{"formula": "La2Cr4Si3GeC2", "sg": "I4mm", "xc": "DFT-PBEsol", "unit cell volume [Å³]": 342.8, "number of formula units Z": 2, "volume per atom [Å³]": 14.28}
{"formula": "Lu8Y7MnO24", "sg": "C2/m, monoclinic", "xc": "r2SCAN0", "unit cell volume [Å³]": 1142, "number of atoms in the cell": 80}
{"formula": "K2Ca2IBr5", "sg": "Amm2", "xc": "DFT-r2SCAN", "unit cell volume [Å³]": 676.2, "number of atoms in the cell": 20}
{"formula": "Pb3CdSn2Se6", "sg": "Cmmm, orthorhombic", "xc": "SevenNet-0 (machine-learned potential)", "cell volume V (24 atoms) [Å³]": 678.6}
{"formula": "Fe3Pt12Al", "sg": "P4/mmm", "xc": "DFT-r2SCAN", "unit-cell volume (16 atoms) [Å³]": 234.7, "volume per atom [Å³]": 14.67}
{"formula": "Cd4BeS5", "sg": "I-4, tetragonal", "xc": "DFT-r2SCAN", "unit cell volume [Å³]": 453.0, "number of formula units Z": 2}
{"formula": "Pb4AsSbBr2", "sg": "P2/m, monoclinic", "xc": "DFT-r2SCAN", "unit cell volume [Å³]": 259.8, "number of atoms in the cell": 8, "volume per atom [Å³]": 32.48}
{"formula": "InGaAlP3", "sg": "P3m1, trigonal", "xc": "DFT-r2SCAN", "unit cell volume (Z = 1) [Å³]": 133.2}
{"formula": "Ir3Ge", "sg": "I4/mcm, tetragonal", "xc": "HISS", "unit cell volume (16 atoms) [Å³]": 222.2, "volume per atom [Å³]": 13.89}
{"formula": "Cr2Rh5Ir", "sg": "Amm2, orthorhombic", "xc": "DFT-r2SCAN", "unit cell volume (16 atoms) [Å³]": 216.6, "volume per atom [Å³]": 13.54}
{"formula": "MAX-phase Ti2GeC", "xc": "DFT-PBE", "volume of the conventional unit cell (Z = 2) [Å³]": 107.5}
{"formula": "AlIn2N2P", "sg": "Imm2, orthorhombic", "xc": "HISS", "cell volume V [Å³]": 194.7, "number of atoms in the cell": 12}